- body-centered cubic vanadium: AM05 volume of the unit cell (2 atoms) 25.88 Å³
- La3CBr6 [P-1]: r²SCAN volume of the unit cell 690.2 Å³, number of atoms in the cell 20
- Ba2SrRu3O9 [P4/mmm]: GGA-PBEsol volume of the unit cell 186.6 Å³, number of formula units Z 1
- Lu2NiZnO6 [C2/m]: GGA-PBEsol volume of the unit cell (20 atoms) 209.6 Å³
- V3S5Se [P3m1]: rVV10 volume of the unit cell 164.6 Å³, number of atoms in the cell 9
- ZnGa2SnN4 [I-4]: GGA-PBEsol volume of the unit cell (Z = 2) 197.5 Å³
- Na2TlNbO4 [I-42m]: MACE-MPA-0 (machine-learned potential) (remark: doubtful: it relaxed to a cell whose proportions differ from the given one's by over 8%) volume of the unit cell 287.9 Å³, number of atoms in the cell 16
- orthorhombic copper cadmium germanium sulfide: r²SCAN volume of the unit cell (Z = 2) 316.6 Å³
- silver aluminum oxide (AgAlO2) [I-42d]: r²SCAN volume of the unit cell (Z = 4) 202.4 Å³
- Ca2HfNbSb4 [P2/m]: r²SCAN volume of the unit cell (Z = 1) 216.6 Å³
- Ti6Cr5Al [Immm]: SevenNet-0 (machine-learned potential) volume of the unit cell (24 atoms) 343.1 Å³
- Sr3Ir7Zn2 [R-3m]: r²SCAN volume of the unit cell (hexagonal axes, Z = 3) 654.5 Å³
- OsRuRh8 [P2/m]: PET-OMAD-S (machine-learned potential) volume of the unit cell (10 atoms) 135.0 Å³
- CoNiAl [P3m1]: EAM (force field) volume of the unit cell (3 atoms) 35.17 Å³
- CrB-type YGe: GGA-PBEsol volume of the unit cell 176.1 Å³, number of atoms in the cell 8, volume per atom 22.02 Å³
- Al4PAs2Sb [R3m]: r²SCAN volume of the unit cell (hexagonal axes) 571.3 Å³, number of formula units Z 3
- La2Pt4Zn3Sn [P-4m2]: r²SCAN volume of the unit cell 200.8 Å³, number of atoms in the cell 10
- RuCu3Al4 [P4/mmm]: HSE12s volume of the unit cell 105.3 Å³, number of atoms in the cell 8, volume per atom 13.16 Å³
- AgAu5 [Amm2]: r²SCAN volume of the unit cell 210.1 Å³, number of atoms in the cell 12
- CeCoSnH2 [P63/mmc]: r²SCAN volume of the unit cell 140.8 Å³, number of formula units Z 2
- Y3IrIn3Ge2 [P-62m]: r²SCAN volume of the unit cell 197.9 Å³, number of atoms in the cell 9, volume per atom 21.99 Å³
- copper aluminum telluride (CuAlTe2) [Amm2]: PBE+D3(BJ) volume of the unit cell (Z = 2) 190.8 Å³
- Sn3ZnO4 [P-1]: LDA volume of the unit cell 266.0 Å³, number of formula units Z 2, volume per atom 16.63 Å³
- Li2PbGeS4 [I-42m]: vdW-DF3-opt2 volume of the unit cell 332.1 Å³, number of formula units Z 2